DFT results

r²SCAN+rVV10 gives YIn<sub>2</sub>GaI<sub>6</sub> (R3) a first-neighbor distance r(Y–I) of 3.01 Å, a first-neighbor distance r(Ga–I) of 3.17 Å and a first-neighbor distance r(In–I) of 3.47 Å.
r2SCAN meta-GGA predicts that ScPdSn (P-62m) has a 3d orbital population per Sc atom (occupied states) of 1.8, an occupied Sc 3d band center relative to the Fermi level of -2.29 eV, a 4d orbital population per Pd atom (occupied states) of 9.3, an occupied Pd 4d band center relative to the Fermi level of -3.86 eV, a 5s orbital population per Sn atom (occupied states) of 1.4 and an occupied Sn 5s band center relative to the Fermi level of -8.13 eV.
r²SCAN+rVV10 gives a (102)-oriented ordered Mg<sub>0.25</sub>Zn<sub>0.75</sub>Te surface (I-42m) (outermost layer MgZn<sub>3</sub>Te<sub>4</sub>, subsurface MgZn<sub>3</sub>Te<sub>4</sub>) a specific surface energy of 0.44 J/m^2.
HSE06 hybrid DFT gives GeO2 (Ia-3d) a computed smallest valence-to-conduction band separation at the same k-point of 4.88 eV. Experimentally, GeO2 (rutile, P42/mnm) has a band gap of 4.68 eV.
r²SCAN, from the optical spectrum gives La<sub>2</sub>Y<sub>2</sub>O<sub>5</sub> (R-3m) a conduction-electron plasma energy of 2.53 eV.
r2SCAN meta-GGA gives Fe<sub>5</sub>B<sub>3</sub> (I4/mcm) a B<sub>0</sub> of 226 GPa.
r²SCAN+rVV10 predicts that Ti3SbTe3 (P63/m) has a spontaneous magnetization of 0.061 T and a degree of spin polarisation at the Fermi energy of 0.0 %.
r2SCAN meta-GGA gives Mn2NbSb (I4/mmm) a maximum local moment m<sub>max</sub> of 3.64 Bohr magnetons, a spontaneous magnetization of 0.94 T, a modulus of the electron spin polarization P(E<sub>F</sub>) of 10 % and an energy gain of the FM state over the most stable alternative spin configuration of 46 meV per magnetic atom.
HSE06+D3 gives marcasite-type FeSe2 (Pnnm) a Debye temperature T<sub>D</sub> of 499 K. Measurements on FeSe2 (Pnnm) find a Debye temperature of 366 K (calorimetric, near 0 K, from T^3 law).
r2SCAN meta-GGA predicts that Sr<sub>8</sub>RhAu<sub>2</sub> (C2/m) (remark: metallic, and in good metals electrons carry most of the heat) has a ratio of bulk modulus to shear modulus of 2.30, a longitudinal sound velocity of 2.85 km s⁻¹, a v<sub>t</sub> of 1.49 km s⁻¹, a Debye velocity of 1.67 km s⁻¹, a Debye temperature T<sub>D</sub> of 144 K and a theoretical minimum κ<sub>L</sub> of 0.27 W/m-K.
HSE06 hybrid DFT gives As2O3 (P42/n) a computed smallest valence-to-conduction band separation at the same k-point of 4.72 eV and a computed E<sub>g</sub>^SOC of 4.69 eV. Experiment gives As2O3 (monoclinic, P21/c) a band gap of 4.0 eV. Experiment gives As2O3 (phase not stated) a band gap of 4.0 eV (approximate value).
r2SCAN meta-GGA predicts that GaNbWO<sub>6</sub> (P-1) has a volume per atom of 10.9 Å³/atom.
r2SCAN meta-GGA gives AgGa<sub>3</sub>As<sub>2</sub>Se<sub>2</sub> (P-4m2) a static dielectric constant ε<sub>0</sub> of 12.5.
N12 gives C<sub>16</sub>H<sub>10</sub>ZnN<sub>4</sub>O<sub>2</sub> (P-1) (at a pressure of 2 GPa) a harmonic average of the effective mass of holes over crystal directions of 2.145 m_0.
r2SCAN meta-GGA gives ordered Cd<sub>0.2</sub>Zn<sub>0.8</sub>Se (R3m) a stiffness matrix element C<sub>11</sub> of 100 GPa, a stiffness matrix element C<sub>12</sub> of 42.7 GPa, a stiffness matrix element C<sub>13</sub> of 38.0 GPa, a stiffness matrix element C<sub>33</sub> of 115 GPa, a stiffness matrix element C<sub>44</sub> of 21.6 GPa and a stiffness matrix element C<sub>14</sub> of -9.0 GPa.
PET-OMat-S (machine-learned potential) predicts that Hf2WPd (P4/mmm) has a volume per atom of 18.4 Å³/atom.
r²SCAN+rVV10 predicts that Na<sub>2</sub>Pb<sub>2</sub>O<sub>3</sub> (C2/m) has a first-neighbor distance r(Pb–O) of 2.23 Å and a first-neighbor distance r(Na–O) of 2.33 Å.
rVV10 predicts that ordered HfSe<sub>1.5</sub>Te<sub>0.5</sub> (Cm) has a formation enthalpy of -1.14 eV per atom.
r²SCAN+rVV10 predicts that La<sub>4</sub>Cu<sub>3</sub>Bi<sub>8</sub> (P-4m2) has a reflectance at 450 nm of 49 %, a reflectance at 550 nm of 46 %, a reflectance at 633 nm of 45 % and a reflectance at 650 nm of 45 %.
r2SCAN meta-GGA predicts that InGeSe (R-3m) has a formation enthalpy of -0.45 eV per atom.
r²SCAN+rVV10 predicts that Y<sub>3</sub>Ge<sub>4</sub>(001) (Cmcm)/AlN(11-20) (P6<sub>3</sub>mc) has a shortest film–substrate distance of 1.95 Å and a potential step due to the interface dipole of 0.325 eV.
r²SCAN+rVV10 gives PtCoO<sub>2</sub>(0001) (R-3m)/BaAgSb(0001) (P6<sub>3</sub>/mmc) (remark: this method failed a lab check: work of separation) a work of separation per unit area of 1.98 J/m^2.
r2SCAN meta-GGA predicts that Ni<sub>5</sub>Ir (Cm) has a mean atoms-in-molecules (AIM) charge on Ni of 0.09 e and a mean atoms-in-molecules (AIM) charge on Ir of -0.44 e.
DFT (PBEsol) gives In2BiSbS6 (Pmn21) (+0.75% biaxial strain in the (100) plane) a lowest zone-center optical phonon frequency (negative if imaginary) of 20.91 cm^-1.